{"formula": "SrPtSnSiGe", "sg": "P4mm", "case": "1 + 1 superlattice", "xc": "DFT-PBEsol", "D(E) averaged from about 0.4 eV below to about 0.4 eV above EF [states/eV per atom]": 0.298, "Hill shear modulus [GPa]": 36.79, "Young's modulus (Voigt–Reuss–Hill average) [GPa]": 96.73, "Poisson's ratio νH in the Hill approximation": 0.315, "longitudinal sound speed in the polycrystalline material [km/s]": 4.162, "transverse elastic wave velocity in the polycrystal [km/s]": 2.164}
{"formula": "Sr2CuTiS5", "sg": "Cmc21", "xc": "DFT-r2SCAN", "density [g cm⁻³]": 3.84}
{"formula": "Rh2CuSi", "sg": "P4/mmm", "xc": "DFT-r2SCAN", "nearest-neighbour Rh–Si distance [angstrom]": 2.46, "nearest-neighbour Rh–Cu distance [angstrom]": 2.62}
{"formula": "BaP2", "sg": "P21/c", "case": "(10-1) surface, ending in Ba over P", "xc": "r²SCAN+rVV10", "work function φ [eV]": 3.6}
{"formula": "Sc8Fe2Pt", "sg": "C2/m", "xc": "DFT-r2SCAN", "E_f [eV per atom]": -0.2}
{"formula": "P6/mmm SrAg5(11-21) on P63/mmc Ru(0001), fit 3", "xc": "r²SCAN+rVV10", "ideal work of separation (W_sep) [J/m2]": 2.65, "shortest distance across the interface [angstrom]": 2.68, "contact potential across the interface [eV]": -1.42}
{"formula": "AlAs (100) [F-43m] covered by CuBr (100) [F-43m], fit 2", "xc": "r²SCAN+rVV10", "minimum film–substrate interatomic distance [angstrom]": 2.28}
{"formula": "orthorhombic calcium zirconium oxide", "sg": "Pnma", "xc": "DFT-r2SCAN", "orientation-averaged linear expansion coefficient α(300 K) [ppm/K]": 8.4, "linear thermal expansivity α averaged over the range 300–1000 K [ppm/K]": 9.6, "coefficient of thermal expansion at 300 K in the full quasiharmonic approximation [ppm/K]": 8.7, "average Gruneisen parameter at 300 K": 1.56, "thermal pressure coefficient at 300 K [MPa/K]": 4.0, "relative volume increase due to zero-point motion [% of volume]": 0.68, "expt.": "linear thermal expansion coefficient = 10.4 10⁻⁶/K"}
{"formula": "Cr3FeAl2", "sg": "P4mm", "xc": "DFT-r2SCAN", "stiffness coefficient c11 [GPa]": 226, "stiffness coefficient c12 [GPa]": 83.3, "stiffness coefficient c13 [GPa]": 72.9, "stiffness coefficient c33 [GPa]": 197, "stiffness coefficient c44 [GPa]": 128, "stiffness coefficient c66 [GPa]": 127}
{"formula": "aluminium niobate (AlNbO4)", "sg": "C2/c", "case": "(010) facet, t_film = 15.1 Å", "xc": "SOGGA", "surface electron affinity [eV]": 4.2}
{"formula": "MgGa2SiN4", "sg": "I-42m", "xc": "DFT-PBEsol", "bulk modulus B0 [GPa]": 187}
{"formula": "Ba6SrZr(BO3)6", "sg": "R-3", "case": "vacancy on the oxygen sublattice, 18f site, fractional coordinates 0.01, 0.26, 0.2", "xc": "r²SCAN with HSE06 band edges", "ZPL energy for hole capture by the 0 charge state [eV]": 3.25, "structural relaxation energy after a defect of charge 0 captures a hole [eV]": 1.08, "mean energy of the phonons coupled to hole capture by a centre of charge 0 [meV]": 105, "peak photon energy emitted if hole capture by the 0 charge state is radiative [eV]": 2.17, "free-to-bound emission linewidth at 300 K (hole capture in charge state 0) [eV]": 0.81}